Computed values

orthorhombic Mg₃Au₂Zn₉ (space group Immm, orthorhombic) by r2SCAN meta-GGA => L* value 89, CIELAB a* 1, b* 2, chroma in the CIE L*a*b* colour space 3
rhombohedral La₂Mg₃Zn (space group R3̄m, rhombohedral) by r2SCAN meta-GGA => L* value 86, CIELAB a* -4, b* 6, chroma in the CIE L*a*b* colour space 8